At the r2SCAN meta-GGA level, Sc2InGaN4 in Pm shows a volume of the unit cell of 110.6 Å³, a number of atoms in the cell of 8 and a volume per atom of 13.82 Å³.
According to PET-OMat-S (machine-learned potential), Co9B2CSn3 in P-3m1 has a volume of the unit cell (15 atoms) of 172.3 Å³.
According to r2SCAN meta-GGA, ZnVO3 in Cc has a volume of the unit cell (20 atoms) of 198.8 Å³ and a volume per atom of 9.940 Å³.
At the DFT (PBEsol) level, SnGe4C in P21 shows a volume of the unit cell (12 atoms) of 237.5 Å³.
According to r2SCAN meta-GGA, LiRbTe in F-43m has a volume of the unit cell of 481.6 Å³ and a number of formula units Z of 4.
According to r2SCAN meta-GGA, Ba2ScNpO6 in C2/m has a volume of the unit cell (20 atoms) of 304.8 Å³.
According to r2SCAN meta-GGA, Fe2Pd9Sb in P4/mmm has a volume of the unit cell (12 atoms) of 180.2 Å³.
At the DFT (PBEsol) level, CaAu2AgZn2 in P-3m1 shows a volume of the unit cell of 110.7 Å³, a number of atoms in the cell of 6 and a volume per atom of 18.46 Å³.
At the BEEF-vdW level, Ta2CrRu in P4/mmm shows a volume of the unit cell (Z = 1) of 61.69 Å³.
At the PET-MAD-S 1.6+D3(BJ) (machine-learned potential) level, In2H2FBr3 in P3m1 shows a volume of the unit cell (Z = 1) of 145.9 Å³.
At the HSE06 hybrid DFT level, MnNiV2O7 in C2 (remark: not the ground state; doubtful: it relaxed to a cell whose proportions differ from the given one's by over 8%) shows a volume of the unit cell of 272.5 Å³, a number of formula units Z of 2 and a volume per atom of 12.39 Å³.
According to DFT (PBE), wurtzite gallium(III) antimonide in P63mc has a volume of the unit cell (4 atoms) of 120.1 Å³ and a volume per atom of 30.02 Å³.
According to optB88-vdW, CuIn4AlTe8 in P-42m has a volume of the unit cell of 492.3 Å³ and a number of formula units Z of 1.
At the LAK level, In2PBi in R3m shows a volume of the unit cell (hexagonal axes, 12 atoms) of 404.5 Å³ and a volume per atom of 33.71 Å³.
According to PET-OMat-S (machine-learned potential), Ta2MoCN2 in Pm has a volume of the unit cell of 64.78 Å³, a number of formula units Z of 1 and a volume per atom of 10.80 Å³.
At the MS2 level, 1T-SnSe2 in P-3m1 shows a volume of the unit cell of 84.48 Å³ and a number of atoms in the cell of 3.
At the r2SCAN meta-GGA level, Li2PbS3 in Imm2 shows a volume of the unit cell of 274.9 Å³ and a number of formula units Z of 2.
At the r2SCAN meta-GGA level, Ca2Pd5Sb2 in P4/mmm shows a volume of the unit cell of 184.6 Å³ and a number of atoms in the cell of 9.
At the MS-B86bl level, zinc monoxide in I4/m shows a volume of the unit cell of 233.1 Å³ and a number of atoms in the cell of 16.
At the r²SCAN+rVV10 level, carbon diselenide in P63/mmc shows a volume of the unit cell (Z = 2) of 99.12 Å³.
At the PET-OMat-S (machine-learned potential) level, RuPt in Pmma shows a volume of the unit cell (Z = 2) of 58.78 Å³.
According to DFT (PBEsol), CoMn2NbO6 in P1 has a volume of the unit cell (Z = 1) of 104.4 Å³.
According to MACE-MPA-0 (machine-learned potential), ZrSn in Cmcm has a volume of the unit cell of 184.8 Å³ and a number of formula units Z of 4.
According to MACE-MPA-0 (machine-learned potential), Mn2IrCo2PdGa2 in P-4m2 has a volume of the unit cell of 106.5 Å³ and a number of formula units Z of 1.